According to r2SCAN+rVV10, tetragonal Ag2NiCu (P4/mmm, tetragonal) has a unit cell volume of 55.27 Å³ and a number of atoms in the cell of 4. At the r2SCAN level, tetragonal Mg4GaSn (P4/mmm, tetragonal) shows a cell volume of 143.7 Å³ and a number of formula units Z of 1. According to rev-vdW-DF2, orthorhombic In2GaPBi2 (F222, orthorhombic) has a unit cell volume of 793.1 Å³ and a number of atoms in the cell of 24. At the rigid-ion Morse (force field) level, tetragonal TiGeO4 (P-42_1m, tetragonal) shows a cell volume (Z = 2) of 119.1 Å³. According to PBEsol, rhombohedral Na2SiTeO6 (R3, rhombohedral) has a volume of the conventional unit cell (hexagonal axes, 30 atoms) of 345.9 Å³ and a volume per atom of 11.53 Å³. At the r2SCAN level, MgBeC (P4/nmm) shows a volume of the conventional unit cell of 54.36 Å³ and a number of atoms in the cell of 6. At the r2SCAN+rVV10 level, rhombohedral PbInTeI (R3m, rhombohedral) shows a unit cell volume (hexagonal axes) of 444.5 Å³ and a number of formula units Z of 3. At the r2SCAN level, monoclinic RuAsSe (P2_1/c, monoclinic) shows a unit cell volume of 211.9 Å³ and a number of atoms in the cell of 12. According to HSE06, rhombohedral PbNiO3 (R-3, rhombohedral) has a volume of the unit cell (hexagonal axes) of 356.4 Å³ and a number of atoms in the cell of 30. At the r2SCAN level, orthorhombic BeCd2S3 (Cmc2_1, orthorhombic) shows a cell volume (24 atoms) of 503.9 Å³ and a volume per atom of 21.00 Å³. At the r2SCAN level, orthorhombic Cs3IO5 (Cmcm, orthorhombic) shows a unit cell volume (36 atoms) of 796.7 Å³. According to PBEsol, C15 NaAu2 has a conventional cell volume of 474.1 Å³, a number of formula units Z of 8 and a volume per atom of 19.75 Å³. According to PET-MAD-S 1.6 (machine-learned potential), Cs2SICl3Br2 (Fmm2) has a unit cell volume (36 atoms) of 1234 Å³. At the r2SCAN level, rhombohedral Zn2ZrO4 (R-3m, rhombohedral) shows a unit cell volume (hexagonal axes) of 242.8 Å³ and a number of formula units Z of 3. At the r2SCAN level, rhombohedral PrNiO3 shows a unit-cell volume (hexagonal axes) of 332.7 Å³, a number of atoms in the cell of 30 and a volume per atom of 11.09 Å³. At the r2SCAN+rVV10 level, orthorhombic KBeB3C2 (P2_12_12_1, orthorhombic) shows a cell volume V of 285.3 Å³ and a number of formula units Z of 4. At the r2SCAN+rVV10 level, monoclinic K3Pb2NpSe6 (C2/m, monoclinic) shows a unit-cell volume (24 atoms) of 724.8 Å³. At the PET-OMAD-S (machine-learned potential) level, tetragonal SiSe2 (I-42d, tetragonal) shows a unit-cell volume of 304.4 Å³ and a number of atoms in the cell of 12. According to PET-OMat-S (machine-learned potential), rhombohedral Ge3Hf3N8 (R3, rhombohedral) has a unit cell volume (hexagonal axes) of 572.8 Å³, a number of formula units Z of 3 and a volume per atom of 13.64 Å³. At the HSE06 level, orthorhombic Cu2GeO3 (Amm2, orthorhombic) shows a volume of the unit cell (12 atoms) of 179.3 Å³. At the PET-MAD-S 1.6 (machine-learned potential) level, kesterite Ag2ZnSiS4 shows a volume of the unit cell of 332.9 Å³ and a number of formula units Z of 2. At the PBEsol level, tetragonal TaAu3Al2 (P4/mmm, tetragonal) shows a unit cell volume of 97.32 Å³ and a number of atoms in the cell of 6. According to PBEsol, tetragonal Ti2CuAl (P4/mmm, tetragonal) has a volume of the unit cell of 58.48 Å³, a number of atoms in the cell of 4 and a volume per atom of 14.62 Å³. At the PBEsol level, trigonal InAl5As3P3 (P3m1, trigonal) shows a cell volume V of 269.0 Å³ and a number of atoms in the cell of 12. According to r2SCAN, orthorhombic InAl2GaP4 (Pmm2, orthorhombic) has a volume of the conventional unit cell of 173.2 Å³ and a number of formula units Z of 1. According to r2SCAN+D3(BJ), monoclinic GeSeSO8 (Cm, monoclinic) has a cell volume of 290.3 Å³ and a number of formula units Z of 2. At the r2SCAN+D4 level, K2NiF4-type Ca2SiO4 (I4/mmm) shows a cell volume (Z = 2) of 147.0 Å³. At the r2SCAN level, orthorhombic Ti3NTe (Cmcm, orthorhombic) shows a cell volume of 300.6 Å³ and a number of formula units Z of 4. At the PBE level, monoclinic CaGa2C2 (P2/m, monoclinic) shows a cell volume (Z = 1) of 74.94 Å³. According to vdW-DF-C09, monoclinic Cd2Si2SbPAs2 (C2, monoclinic) has a unit cell volume of 398.9 Å³ and a number of formula units Z of 2. According to r2SCAN, orthorhombic Zr3Ir4Si4 (Immm, orthorhombic) has a volume of the unit cell (22 atoms) of 347.4 Å³. According to r2SCAN, hexagonal Hf2NiAl3 (P6_3/mmc, hexagonal) has a unit cell volume (12 atoms) of 193.1 Å³ and a volume per atom of 16.09 Å³.